Computed values

- monoclinic LiHClBr (#8): PBEsol volume of the conventional unit cell (Z = 2) 176.4 Å³
- cubic Si₅Ge₃ (#215): GFN1-xTB (tight binding) volume of the conventional unit cell 182.7 Å³, number of formula units Z 1